NaSbSe2 in C2/c, No. 15
functional: r²SCAN
remark: doubtful: it includes the strain energy of another functional's geometry
formation energy from the elements: -0.74 eV/atom

VTi7F24 in P-1, No. 2
functional: r2SCAN+U
magnetization M: 0.28 Bohr magnetons per atom

Mo3TaTi2 in Cmmm, No. 65, under uniaxial strain of -1% in the [100] direction
functional: GGA-PBEsol
lowest optical-branch frequency at the BZ center (negative for an imaginary mode): 120.4 1/cm

Sc3Ta2C4 in C2/m
functional: r²SCAN
NN Ta–C separation: 2.10 Å
NN Sc–C separation: 2.25 Å

CuInPbTe3Se in P1
functional: PET-OMAD-S (machine-learned potential)
lowest optical-branch frequency at the BZ center (negative for an imaginary mode): 34.52 1/cm

Sc2Al2Ge2C in I4/mmm
functional: r²SCAN
ρ × λ (worst axis): 54.4 ×10⁻¹⁶ Ω m²

CrTlK2Cl6 in P21/c, No. 14
functional: r2SCAN+U+rVV10
average volume per atom: 27.4 A^3/atom

Y3Sc5 in Pmm2
functional: r²SCAN
Js: 0.27 T
spin polarization of the density of states at the Fermi level: -5 %

wurtzite InN in P63mc, +1.5% shear strain between [1-100] and [0001]
functional: HSE12s
calculated band gap: 0.80 eV
lab value: unstrained InN (P63mc): band gap 0.7 eV (approximate)

Cs2SiH4F2 in C2/m
functional: r²SCAN
calculated band gap: 3.89 eV

Ti4Mn3Pt in Pmmm
functional: r²SCAN
NN Ti–Mn separation: 2.49 Å
NN Ti–Pt separation: 2.65 Å

Y8Ag2Zn in C2/m
functional: r²SCAN
average partial charge on yttrium by Bader partitioning: 1.04 e
average partial charge on silver by Bader partitioning: -2.79 e
average partial charge on zinc by Bader partitioning: -2.74 e

HfTeSe in P3m1, No. 156
functional: r2SCAN+D4
K0: 27 GPa

BeLuLa3S7 in P63, No. 173, 600 K
functional: r²SCAN
third-order force as a percentage of the second-order force for classical thermal displacements: 25
percentage share of four-phonon interactions in the scattering of heat-conducting phonons: 9
wave-like tunneling share of κL in percent: 25

Zn5Ag4Sr2 in Fmmm, No. 69
functional: r²SCAN
interband ε2 at 0.5 eV: 77
interband ε2 at 0.75 eV: 42
interband ε2 at 1 eV: 27
interband ε2 at 1.25 eV: 16
interband ε2 at 1.5 eV: 15
interband ε2 at 2 eV: 13

Co3Ni5 in Pmm2
functional: WC
density of states within about 0.2 eV of the Fermi energy: 1.252 states/eV per atom
spin polarisation near the Fermi level: -75.15 %
largest local magnetic moment (spin contribution): 1.701 μ_B

Al5Sb3Te3 in Pmm2, No. 25
functional: r2SCAN+rVV10
modulus of rigidity: 23 GPa
Young's modulus: 59 GPa

Fe4Te3Se in Imm2
functional: r2SCAN+rVV10
plasma energy: 0.46 eV
RMS Fermi velocity: 1.50 ×10⁵ m/s
ρλ: 365 ×10⁻¹⁶ Ω m²
smallest intraband plasma frequency: 0.24 eV
largest principal plasma frequency: 0.54 eV
ρλ product along the best axis: 267 ×10⁻¹⁶ Ω m²

ordered In0.5Al0.5N in R3m, No. 160
functional: GW (G₀W₀@PBE)
calculated minimum vertical band gap: 1.731 eV
lab value: In0.5Al0.5N (alloy, wurtzite, P63mc): optical gap 2.56 eV (film, sputtered on sapphire, degenerate n-type 10^20-10^21 cm-3, Burstein-Moss shifted)

Mo2Ba3O9 in R-3c, No. 167, conduction-band electrons
functional: r2SCAN + SOC
remark: The electrons are so heavy that they may hop rather than move in bands, which the calculation assumes
S (300 K, doping 1e+18 cm⁻³): -726 uV/K
S (300 K, doping 1e+19 cm⁻³): -528 uV/K
S (300 K, doping 1e+20 cm⁻³): -328 uV/K
S (300 K, doping 1e+21 cm⁻³): -122 uV/K

ordered CoPdGe0.5Si0.5 in P4mm, No. 99
functional: GGA-PBEsol
average volume per atom: 13.4 A^3/atom

In3GaSb4 in I-42m, (110) surface, ending in Sb over 2 In, from the bulk band edges
functional: r2SCAN+rVV10
E_vac − E_CBM: 4.50 eV

Sr4CdTl3 in I4/mmm
functional: r²SCAN
NN Sr–Cd separation: 3.51 Å
NN Sr–Tl separation: 3.51 Å

VPdSe4 in C2/m, No. 12
functional: r2SCAN+rVV10
ρ × λ (worst axis): 78.6 ×10⁻¹⁶ Ω m²